DFT results

formula & symmetry & functional & net magnetic moment μ [μ_B/atom] \\
\hline
orthorhombic Co4Ni & Immm & PBEsol & 1.42 \\
monoclinic LuS2 & P2_1/c & r2SCAN & 0.00 \\